Simulation summary

* GaInCu2Te4 [Pmm2, #25]: r²SCAN ΔE relative to the I-42m configuration 2.821 meV atom⁻¹